Calculated properties

Tl2Ti4O9 [C2/m]
functional: G₀W₀@r2SCAN, before the exciton
calculated QP gap Eg (G₀W₀, no e–h interaction): 4.72 eV